Al6GaInRh8 [I4/mmm] / PBEsol / conventional cell volume: 434.7 Å³ / number of atoms in the cell: 32
WTaLiO6 [R3] / r²SCAN / conventional cell volume (hexagonal axes, Z = 3): 312.1 Å³
Pt6Sr2GeSi [C2/m] / r²SCAN / conventional cell volume (20 atoms): 410.4 Å³ / volume per atom: 20.52 Å³
Cu5Ge2Se7 [C2] / r²SCAN / conventional cell volume: 595.3 Å³ / number of formula units Z: 2
CrMn2Tl3F9 [C2/m] / r2SCAN+U / conventional cell volume: 458.4 Å³ / number of atoms in the cell: 30 / volume per atom: 15.28 Å³
AlNbC2 [P4/mmm] / PBE / conventional cell volume (4 atoms): 42.37 Å³ / volume per atom: 10.59 Å³
SnAgZn2Pd4 [P4/mmm] / r2SCAN+SOC / conventional cell volume (8 atoms): 123.8 Å³
chalcopyrite CuAlSe2 [I-42d] / PBE0 / conventional cell volume (16 atoms): 350.4 Å³ / volume per atom: 21.90 Å³
AuCuK2Cl6 [P21] / r2SCAN+rVV10 / conventional cell volume: 492.2 Å³ / number of formula units Z: 2
TiCeO4 [I41/a] / r2SCAN+U / conventional cell volume (24 atoms): 295.0 Å³ / volume per atom: 12.29 Å³
AlInS3 [C2/m] / r2SCAN+D3(BJ) / conventional cell volume (Z = 4): 462.6 Å³
Zn2CoFe3Ti6 [I4mm] / PET-OMat-S (machine-learned potential) / conventional cell volume: 331.8 Å³ / number of atoms in the cell: 24 / volume per atom: 13.83 Å³